First-principles data

Crystal  Space group  Functional  Result
Cs2CoO3  Cmce, #64  r2SCAN+U  cell volume 1040 Å³; number of formula units Z 8; volume per atom 21.67 Å³
CsKSn2O3  R-3m, #166  r2SCAN+rVV10  volume of the conventional unit cell (hexagonal axes) 495.0 Å³; number of formula units Z 3